Computed values

Within r2SCAN, Sc3CrC4 [Immm] is found to have a computed energy gap of 0.00 eV.
Within HSE06, thallium hexafluoroarsenate (TlAsF$_6$) [R$\bar{3}$m, no. 166] (in the TlSbF$_6$ lattice) is found to have a computed energy gap of 6.51 eV.
NiGaSb [F$\bar{4}$3m, no. 216] was studied in HSE06, where its computed energy gap equals 0.00 eV.
Within HSE06, TiCoPtAl [F-43m] is found to have a computed energy gap of 0.00 eV.
the Rb$_2$TlBr$_3$(001) surface [Immm, no. 71] (film thickness 21.5 Å) was studied in HSE06, where its computed energy gap equals 4.38 eV.
KLuO$_2$ [R3m, no. 160] was studied in r2SCAN, where its computed energy gap equals 4.25 eV.
Within HSE06, Hg3Ti2O7 [Cmc21] is found to have a computed energy gap of 2.15 eV.
AcGaRuO$_6$ [P$\bar{3}$1c, no. 163] was studied in HSE06, where its computed energy gap equals 1.52 eV.
Within PBEsol+SOC, RhPd$_3$ [Pmmn, no. 59] (in the RhNi$_3$ lattice) is found to have a computed energy gap of 0.00 eV.
NbW2S3Te3 [Cm] was studied in HSE06, where its computed energy gap equals 0.00 eV.
Ce2TaReN6 [P21/c] was studied in HSE06, where its computed energy gap equals 0.00 eV.
Li$_3$Ru$_2$O$_6$ [C2/m, no. 12] was studied in HSE06, where its computed energy gap equals 1.47 eV.
Within PBEsol, Ag3Rh3Cu6Al4 [Cm] is found to have a computed energy gap of 0.00 eV.
Within revTPSS, MgZn$_5$O$_6$ [C222, no. 21] ((010) in-plane biaxial strain of +1.6%, no out-of-plane cell relaxation) is found to have a computed energy gap of 0.95 eV.
Within optB88-vdW, Rb$_2$CuTaSe$_4$ [Fddd, no. 70] is found to have a computed energy gap of 2.01 eV.
SnVO$_4$ [I4$_1$md, no. 109] was studied in HSE06, where its computed energy gap equals 2.74 eV.